Simulation summary

Q: What does r2SCAN give for the (112) tetragonal Pd2Au5Zn surface (P4mm) (remark: on the second side of (112), with the saddle 0.58 eV below the gas)?
A: The r²SCAN barrier height Eb for dissociative chemisorption of gaseous H2S is 0.00 eV.